First-principles data

DFT (r2SCAN) predicts that YMoN3 in P21/m has an electron density of states mass of 1.0 m_e, an effective density of conduction states at 300 K of 2.6e+19 per cm³, a distance to the next conduction band of 0.70 eV, a hole mass of 0.93 m_e, a hole density of states mass of 2.3 m_e and an effective density of valence states at 300 K of 8.7e+19 per cm³.
DFT (r2SCAN) gives CsGa3(SeO3)2F6 in P63mc an electron density of states mass of 11 m_e, an effective density of conduction states at 300 K of 9.5e+20 per cm³, a distance to the next conduction band of 0.00 eV, a hole mass of 16 m_e, a hole density of states mass of 13 m_e and an effective density of valence states at 300 K of 1.1e+21 per cm³.
r2SCAN+rVV10 predicts that monoclinic C13H13N3OS in P21 has an electron density of states mass of 2.5 m_e, an effective density of conduction states at 300 K of 9.8e+19 per cm³, a distance to the next conduction band of 0.08 eV, a hole mass of 28 m_e, a hole density of states mass of 20 m_e and an effective density of valence states at 300 K of 2.2e+21 per cm³.
DFT (r2SCAN) predicts that cerussite (PbCO3) in Pnma has an electron density of states mass of 0.65 m_e, an effective density of conduction states at 300 K of 1.3e+19 per cm³, a distance to the next conduction band of 0.74 eV, a hole mass of 1.9 m_e, a hole density of states mass of 3.5 m_e and an effective density of valence states at 300 K of 1.6e+20 per cm³.
r2SCAN+rVV10 gives monoclinic C14H12CdN6O6 in P21/c an electron density of states mass of 8.9 m_e, an effective density of conduction states at 300 K of 6.7e+20 per cm³, a distance to the next conduction band of 0.00 eV, a hole mass of 8.4 m_e, a hole density of states mass of 11 m_e and an effective density of valence states at 300 K of 8.8e+20 per cm³.
DFT (r2SCAN) predicts that monoclinic K2Cr2US6 (potassium chromium uranium sulfide) in C2/m has an electron density of states mass of 1.5 m_e, an effective density of conduction states at 300 K of 4.4e+19 per cm³, a distance to the next conduction band of its spin of 0.43 eV, a distance to the conduction bottom of the other spin of 0.93 eV, a hole mass of 5.5 m_e and a hole density of states mass of 6.8 m_e.
r2SCAN+rVV10 gives Tl3Nd2HoS6 in C2/m an electron density of states mass of 3.7 m_e, an effective density of conduction states at 300 K of 1.8e+20 per cm³, a distance to the next conduction band of 0.15 eV, a hole mass of 0.36 m_e, a hole density of states mass of 0.38 m_e and an effective density of valence states at 300 K of 5.9e+18 per cm³.
DFT (r2SCAN) predicts that monoclinic AgAsO3 in C2/m has an electron density of states mass of 0.29 m_e, an effective density of conduction states at 300 K of 4e+18 per cm³, a distance to the next conduction band of 3.63 eV, a hole mass of 1.2 m_e, a hole density of states mass of 3.5 m_e and an effective density of valence states at 300 K of 1.6e+20 per cm³.
r2SCAN+rVV10 gives ThHSI in R3m an electron density of states mass of 5.7 m_e, an effective density of conduction states at 300 K of 3.4e+20 per cm³, a distance to the next conduction band of 0.35 eV, a hole mass of 1.1 m_e, a hole density of states mass of 3.4 m_e and an effective density of valence states at 300 K of 1.6e+20 per cm³.
r2SCAN+rVV10 gives monoclinic Cs3Ba2NpS6 (cesium barium neptunium sulfide) in C2/m an electron density of states mass of 7.3 m_e, an effective density of conduction states at 300 K of 4.9e+20 per cm³, a distance to the next conduction band of its spin of 0.00 eV, a hole mass of 10 m_e, a hole density of states mass of 9.2 m_e and an effective density of valence states at 300 K of 7e+20 per cm³.
r2SCAN+rVV10 gives Al2SbP in P-4m2 an electron density of states mass of 0.35 m_e, an effective density of conduction states at 300 K of 5.1e+18 per cm³, a distance to the next conduction band of 0.76 eV, a hole mass of 0.35 m_e, a hole density of states mass of 1.2 m_e and an effective density of valence states at 300 K of 3.3e+19 per cm³.
DFT (r2SCAN) gives Rb3Ag2CeF9 in P-3m1 an electron density of states mass of 39 m_e, an effective density of conduction states at 300 K of 6.1e+21 per cm³, a distance to the next conduction band of 0.28 eV, a hole mass of 26 m_e, a hole density of states mass of 15 m_e and an effective density of valence states at 300 K of 1.5e+21 per cm³.
DFT (r2SCAN) gives orthorhombic Na3PaS4 (sodium protactinium sulfide) in Cmmm an electron density of states mass of 11 m_e, an effective density of conduction states at 300 K of 9.5e+20 per cm³, a distance to the next conduction band of 0.06 eV, a hole mass of 3.5 m_e, a hole density of states mass of 6.5 m_e and an effective density of valence states at 300 K of 4.2e+20 per cm³.
r2SCAN+rVV10 gives monoclinic CsYSeO3Cl2 in P21/c an electron density of states mass of 8.5 m_e, an effective density of conduction states at 300 K of 6.2e+20 per cm³, a distance to the next conduction band of 0.00 eV, a hole mass of 11 m_e, a hole density of states mass of 13 m_e and an effective density of valence states at 300 K of 1.2e+21 per cm³.
r2SCAN+rVV10 gives LaCuTe2 in P21/c an electron density of states mass of 0.34 m_e, an effective density of conduction states at 300 K of 4.9e+18 per cm³, a distance to the next conduction band of 0.93 eV, a hole mass of 0.68 m_e, a hole density of states mass of 0.75 m_e and an effective density of valence states at 300 K of 1.6e+19 per cm³.
r2SCAN+rVV10 gives Ba5Sn2Te2 in Cmce an electron density of states mass of 3.5 m_e, an effective density of conduction states at 300 K of 1.6e+20 per cm³, a distance to the next conduction band of 0.00 eV, a hole mass of 0.53 m_e, a hole density of states mass of 2.2 m_e and an effective density of valence states at 300 K of 8.5e+19 per cm³.
DFT (r2SCAN) gives triclinic Bi3O10As2 in P-1 an electron density of states mass of 11 m_e, an effective density of conduction states at 300 K of 9.8e+20 per cm³, a distance to the next conduction band of its spin of 0.06 eV, a hole mass of 3.1 m_e, a hole density of states mass of 3.0 m_e and an effective density of valence states at 300 K of 1.3e+20 per cm³.
r2SCAN+rVV10 gives K2CdHBr5 in Cmc21 an electron density of states mass of 0.40 m_e, an effective density of conduction states at 300 K of 6.4e+18 per cm³, a distance to the next conduction band of 0.50 eV, a hole mass of 3.0 m_e, a hole density of states mass of 4.4 m_e and an effective density of valence states at 300 K of 2.3e+20 per cm³.
r2SCAN+rVV10 predicts that monoclinic C8H8O3S in P21/c has an electron density of states mass of 8.7 m_e, an effective density of conduction states at 300 K of 6.5e+20 per cm³, a distance to the next conduction band of 0.00 eV, a hole mass of 25 m_e, a hole density of states mass of 10 m_e and an effective density of valence states at 300 K of 8.4e+20 per cm³.
DFT (r2SCAN) gives CsRb(BF4)2 in R-3m an electron density of states mass of 0.57 m_e, an effective density of conduction states at 300 K of 1.1e+19 per cm³, a distance to the next conduction band of 1.58 eV, a hole mass of 26 m_e, a hole density of states mass of 31 m_e and an effective density of valence states at 300 K of 4.2e+21 per cm³.
DFT (r2SCAN) gives tetragonal Th4PaO10 (thorium protactinium oxide) in I4/m an electron density of states mass of 4.1 m_e, an effective density of conduction states at 300 K of 2.1e+20 per cm³, a distance to the next conduction band of its spin of 0.15 eV, a distance to the conduction bottom of the other spin of 0.23 eV, a hole mass of 7.1 m_e and a hole density of states mass of 4.2 m_e.
r2SCAN+rVV10 predicts that monoclinic C13H12N4O in P21 has an electron density of states mass of 8.1 m_e, an effective density of conduction states at 300 K of 5.8e+20 per cm³, a distance to the next conduction band of 0.00 eV, a hole mass of 11 m_e, a hole density of states mass of 9.5 m_e and an effective density of valence states at 300 K of 7.4e+20 per cm³.
r2SCAN+rVV10 gives orthorhombic Cs2LiVS4 (cesium lithium vanadium sulfide) in Fddd an electron density of states mass of 1.7 m_e, an effective density of conduction states at 300 K of 5.6e+19 per cm³, a distance to the next conduction band of 0.03 eV, a hole mass of 2.5 m_e, a hole density of states mass of 3.2 m_e and an effective density of valence states at 300 K of 1.4e+20 per cm³.
DFT (r2SCAN) gives trigonal RbAsP2O8 in P-3 an electron density of states mass of 1.3 m_e, an effective density of conduction states at 300 K of 3.7e+19 per cm³, a distance to the next conduction band of 3.13 eV, a hole mass of 3.5 m_e, a hole density of states mass of 5.4 m_e and an effective density of valence states at 300 K of 3.1e+20 per cm³.
r2SCAN+rVV10 predicts that triclinic C24H16Cl4Cu2FeN8 in P-1 has an electron density of states mass of 5.0 m_e, an effective density of conduction states at 300 K of 2.8e+20 per cm³, a distance to the next conduction band of 0.03 eV, a hole density of states mass of 20 m_e, an effective density of valence states at 300 K of 2.2e+21 per cm³ and a distance to the next valence band of 0.25 eV.
r2SCAN+U gives monoclinic CrP2O7 in P21/c an electron density of states mass of 5.7 m_e, an effective density of conduction states at 300 K of 3.4e+20 per cm³, a distance to the next conduction band of its spin of 0.00 eV, a distance to the conduction bottom of the other spin of 1.95 eV, a hole mass of 7.3 m_e and a hole density of states mass of 6.3 m_e.
DFT (r2SCAN) gives monoclinic KLi2Sc3S6 (potassium lithium scandium sulfide) in C2/m an electron density of states mass of 1.1 m_e, an effective density of conduction states at 300 K of 3e+19 per cm³, a distance to the next conduction band of 0.25 eV, a hole mass of 0.75 m_e, a hole density of states mass of 1.3 m_e and an effective density of valence states at 300 K of 3.7e+19 per cm³.
r2SCAN+rVV10 gives cubic Fr2TlYCl6 (francium thallium yttrium chloride) in Fm-3m an electron density of states mass of 2.6 m_e, an effective density of conduction states at 300 K of 1e+20 per cm³, a distance to the next conduction band of 0.15 eV, a hole mass of 0.73 m_e, a hole density of states mass of 1.7 m_e and an effective density of valence states at 300 K of 5.6e+19 per cm³.
DFT (r2SCAN) predicts that monoclinic RbKRuO4 (rubidium potassium ruthenium oxide) in P21/m has an electron density of states mass of 11 m_e, an effective density of conduction states at 300 K of 9e+20 per cm³, a distance to the next conduction band of its spin of 0.00 eV, a hole density of states mass of 22 m_e, an effective density of valence states at 300 K of 2.7e+21 per cm³ and a distance to the next valence band of its spin of 0.01 eV.
r2SCAN+rVV10 predicts that rhombohedral Cs3In2Cl9 (cesium indium chloride) in R-3c has an electron density of states mass of 0.62 m_e, an effective density of conduction states at 300 K of 1.2e+19 per cm³, a distance to the next conduction band of 0.24 eV, a hole mass of 3.5 m_e, a hole density of states mass of 4.0 m_e and an effective density of valence states at 300 K of 2e+20 per cm³.
r2SCAN+rVV10 predicts that orthorhombic NaTlBr4 (sodium thallium bromide) in Cmcm has an electron density of states mass of 0.57 m_e, an effective density of conduction states at 300 K of 1.1e+19 per cm³, a distance to the next conduction band of 0.18 eV, a hole mass of 1.7 m_e, a hole density of states mass of 3.3 m_e and an effective density of valence states at 300 K of 1.5e+20 per cm³.
r2SCAN+rVV10 predicts that CaCeAg2Br8 in P2/m has an electron density of states mass of 32 m_e, an effective density of conduction states at 300 K of 4.5e+21 per cm³, a distance to the next conduction band of 0.07 eV, a hole mass of 2.2 m_e, a hole density of states mass of 5.1 m_e and an effective density of valence states at 300 K of 2.9e+20 per cm³.